{"formula": "NaMgBO3", "sg": "C2/c", "case": "(111) surface", "xc": "r2SCAN", "surface formation energy [J/m²]": 1.0}
{"formula": "bilayer CuTe2Cl", "xc": "r²SCAN+rVV10", "remark": "this method failed a lab check: normal stiffness", "layer-breathing force constant per unit area (Kz) [GPa/nm]": 59.8}
{"formula": "cubic La3Se4", "sg": "I-43d", "xc": "PBEsol", "net magnetization [Bohr magnetons per atom]": 0.0}
{"formula": "monoclinic CrAsSe4", "sg": "C2/m", "case": "at 600 K", "xc": "r²SCAN+rVV10", "remark": "metallic, and in good metals electrons carry most of the heat; the lattice part leaves out scattering by electrons, so may be too high", "κ_lat [W m⁻¹ K⁻¹]": 2.9, "lattice thermal conductivity without isotope scattering [W m⁻¹ K⁻¹]": 2.9, "lattice contribution to the thermal conductivity with 100 nm grains [W m⁻¹ K⁻¹]": 2.4, "lattice thermal diffusivity (D_lat) [mm²/s]": 1.6, "ρc_v [MJ/(m³ K)]": 1.87, "heat-capacity-weighted anharmonic linewidth (% of frequency)": 3.0}